First-principles data

r²SCAN predicts that BeTe [F-43m] has a r2SCAN electron-phonon coupling constant λ at a doping of 0.1 holes per atom of 0.41, a r2SCAN logarithmically averaged phonon energy ħω_log at a doping of 0.1 holes per atom of 23.2 meV, a superconducting critical temperature T_c at a hole doping of 0.1 per atom (anisotropic theory, r2SCAN) of 0.9 K and a superconducting T_c at 0.1 holes/atom (r2SCAN) of 1.0 K. r²SCAN gives MgHg₄S₅ (magnesium mercury sulfide) [I4̄, No. 82] a r2SCAN electron-phonon coupling constant λ at a doping of 0.1 holes per atom of 0.28, a r2SCAN logarithmically averaged phonon energy ħω_log at a doping of 0.1 holes per atom of 6.8 meV, a superconducting critical temperature T_c at a hole doping of 0.1 per atom (anisotropic theory, r2SCAN) of 0.0 K and a superconducting T_c at 0.1 holes/atom (r2SCAN) of 0.0 K.